Simulation summary

Formula; Space group; Theory; Result
Cs2Sc2NpTe6; C2/m; r²SCAN+rVV10; "hole mass (along a) 0.60 m_e; hole mass (along b) 0.83 m_e"
monoclinic TaP2NCl12; C2/c; r²SCAN+rVV10; "hole mass (at 7° from c) 6.0 m_e; hole mass (at 7° from the normal to the bc plane) 39 m_e"
triclinic C16H22CuN4O10; P-1; r²SCAN+rVV10; hole mass (at 5° from [1−10]) 20 m_e
triclinic C16H28N6O18P4Zn2; P-1; r²SCAN+rVV10; hole mass (along [1−10]) 21 m_e
Sn3O4; P42/mbc; DFT (r2SCAN); "hole mass (in the ab plane) 1.4 m_e; hole mass (along c) 1.4 m_e"
orthorhombic SrSi6N8; Imm2; DFT (r2SCAN); "hole mass (along a) 0.82 m_e; hole mass (along b) 2.6 m_e; hole mass (along c) 7.1 m_e"
monoclinic NaYCl4; P2/c; r²SCAN+rVV10; "hole mass (at 21° from a) 2.2 m_e; hole mass (at 21° from the normal to the ab plane) 11 m_e; hole mass (along b) 22 m_e"
orthorhombic Tl2CrO4; Pnma; DFT (r2SCAN); "hole mass (along b) 0.95 m_e; hole mass (along a) 1.9 m_e; hole mass (along c) 9.6 m_e"
triclinic K4HfS4; P-1; r²SCAN+rVV10; "hole mass (at 24° from [10−1]) 5.6 m_e; hole mass (at 10° from [111]) 9.6 m_e; hole mass (at 23° from [1−11]) 23 m_e"
monoclinic GaSnF4; C2/m; DFT (r2SCAN); "hole mass (along b) 1.6 m_e; hole mass (at 23° from the normal to the ab plane) 6.6 m_e"
Gd2MnSbO7; Imma; r²SCAN+U; "hole mass (along c) 0.94 m_e; hole mass (along b) 4.0 m_e; hole mass (along a) 7.0 m_e"
monoclinic Sb2OSe2; C2/m; r²SCAN+rVV10; "hole mass (at 19° from the normal to the ab plane) 0.79 m_e; hole mass (along b) 0.98 m_e; hole mass (at 19° from a) 4.8 m_e"
BaCa2CuF8; P-1; DFT (r2SCAN); hole mass (at 5° from [1−10]) 44 m_e